TiSnO4 (space group Cm, No. 8), aluminum substitutional on tin (AlSn), site 2a at 0.68 0 0.15
functional: r²SCAN with HSE06 band edges
number of unpaired electrons in the +1 charge state: 0.00
number of unpaired electrons in the 0 charge state: 1
number of unpaired electrons in the -1 charge state: 0.00

GeSeS (space group P2_1/c, No. 14), selenium interstitial (Se_i)
functional: r²SCAN+rVV10 with HSE06 band edges
number of unpaired electrons in the +1 charge state: 1
number of unpaired electrons in the 0 charge state: 0.00

indium antimonate (InSbO4) (space group P2_1/c, No. 14), nitrogen substitutional on oxygen (NO), site 4e at 0.36 0.71 0.67
functional: r²SCAN with HSE06 band edges
remark: further charges may be stable
number of unpaired electrons in the 0 charge state: 1
number of unpaired electrons in the -1 charge state: 0.00

neodymium metaborate (NdB3O6) (space group C2/c, No. 15), beryllium substitutional on boron (BeB), site 4e at 0 0.78 0.25
functional: r²SCAN with HSE06 band edges
remark: further charges may be stable
number of unpaired electrons in the 0 charge state: 1
number of unpaired electrons in the -1 charge state: 0.00

orpiment (diarsenic trisulfide), germanium substitutional on arsenic (GeAs), site 4e at 0.38 0.18 0.01
functional: r²SCAN+rVV10 with HSE06 band edges
number of unpaired electrons in the +1 charge state: 0.00
number of unpaired electrons in the 0 charge state: 1
number of unpaired electrons in the -1 charge state: 0.00

Ca3In2As4 (space group Pnnm), In on Ca's site, site 2a at 0 0 0
functional: r²SCAN+rVV10 with HSE06 band edges
number of unpaired electrons in the +1 charge state: 0.00
number of unpaired electrons in the 0 charge state: 1
number of unpaired electrons in the -1 charge state: 0.00

zinc aluminate spinel (space group Fd-3m, No. 227), magnesium substitutional on aluminum (MgAl)
functional: r²SCAN with HSE06 band edges
remark: further charges may be stable
number of unpaired electrons in the 0 charge state: 1
number of unpaired electrons in the -1 charge state: 0.00

alpha-calcium pentafluoroaluminate (space group C2/c, No. 15), titanium substitutional on aluminum (TiAl)
functional: r²SCAN with HSE06 band edges
number of unpaired electrons in the +1 charge state: 0.00
number of unpaired electrons in the 0 charge state: 1
number of unpaired electrons in the -1 charge state: 2